Calculated properties

YPd6Sn4 (P-6m2, #187) | r2SCAN | optical absorption per unit volume of a small spherical particle in water between 400 and 700 nm: 18 μm²/μm³ | optical absorption per unit volume of a small spherical particle in water between 700 and 1350 nm: 6.3 μm²/μm³
Ca3Mg3InGa2 (P-62m, #189) | r2SCAN | optical absorption per unit volume of a small spherical particle in water between 400 and 700 nm: 17 μm²/μm³ | optical absorption per unit volume of a small spherical particle in water between 700 and 1350 nm: 4.1 μm²/μm³
Nb3RuB7 (Cmcm, #63) | r2SCAN | optical absorption per unit volume of a small spherical particle in water between 400 and 700 nm: 14 μm²/μm³ | optical absorption per unit volume of a small spherical particle in water between 700 and 1350 nm: 3.1 μm²/μm³
ZnC (P63/mmc, #194) | r²SCAN+rVV10 | optical absorption per unit volume of a small spherical particle in water between 400 and 700 nm: 16 μm²/μm³ | optical absorption per unit volume of a small spherical particle in water between 700 and 1350 nm: 3.7 μm²/μm³
Ta3Fe (P4/mmm) | r2SCAN | optical absorption per unit volume of a small spherical particle in water between 400 and 700 nm: 13 μm²/μm³ | optical absorption per unit volume of a small spherical particle in water between 700 and 1350 nm: 4.0 μm²/μm³
Y2GaSn2 (C2/m, #12) | r2SCAN | optical absorption per unit volume of a small spherical particle in water between 400 and 700 nm: 12 μm²/μm³ | optical absorption per unit volume of a small spherical particle in water between 700 and 1350 nm: 5.1 μm²/μm³
Ba3Pd3Zn (Cmcm) | r2SCAN | optical absorption per unit volume of a small spherical particle in water between 400 and 700 nm: 23 μm²/μm³ | optical absorption per unit volume of a small spherical particle in water between 700 and 1350 nm: 8.2 μm²/μm³
Ba2CaSn2 (C2/m, #12) | r2SCAN | optical absorption per unit volume of a small spherical particle in water between 400 and 700 nm: 15 μm²/μm³ | optical absorption per unit volume of a small spherical particle in water between 700 and 1350 nm: 3.2 μm²/μm³
niobium-germanium (I-4, #82) | r2SCAN | optical absorption per unit volume of a small spherical particle in water between 400 and 700 nm: 12 μm²/μm³ | optical absorption per unit volume of a small spherical particle in water between 700 and 1350 nm: 4.0 μm²/μm³
SrAg8In4 (I4/mmm) | r2SCAN | optical absorption per unit volume of a small spherical particle in water between 400 and 700 nm: 18 μm²/μm³ | optical absorption per unit volume of a small spherical particle in water between 700 and 1350 nm: 3.3 μm²/μm³
CeFe4Al8 (I4/mmm) | r2SCAN | optical absorption per unit volume of a small spherical particle in water between 400 and 700 nm: 13 μm²/μm³ | optical absorption per unit volume of a small spherical particle in water between 700 and 1350 nm: 4.4 μm²/μm³
SrPd2As2 (P4/nmm, #129) | r2SCAN | optical absorption per unit volume of a small spherical particle in water between 400 and 700 nm: 34 μm²/μm³ | optical absorption per unit volume of a small spherical particle in water between 700 and 1350 nm: 5.2 μm²/μm³
SrLaPd2P2 (P-3m1) | r2SCAN | optical absorption per unit volume of a small spherical particle in water between 400 and 700 nm: 18 μm²/μm³ | optical absorption per unit volume of a small spherical particle in water between 700 and 1350 nm: 8.2 μm²/μm³
Sr2PdGa3Al4 (P-4m2, #115) | r2SCAN | optical absorption per unit volume of a small spherical particle in water between 400 and 700 nm: 12 μm²/μm³ | optical absorption per unit volume of a small spherical particle in water between 700 and 1350 nm: 6.8 μm²/μm³
Cu2Ag2Zn3 (C2/m, #12) | r2SCAN | optical absorption per unit volume of a small spherical particle in water between 400 and 700 nm: 22 μm²/μm³ | optical absorption per unit volume of a small spherical particle in water between 700 and 1350 nm: 1.1 μm²/μm³
RhPdAl4 (C2/m) | r2SCAN | optical absorption per unit volume of a small spherical particle in water between 400 and 700 nm: 11 μm²/μm³ | optical absorption per unit volume of a small spherical particle in water between 700 and 1350 nm: 4.2 μm²/μm³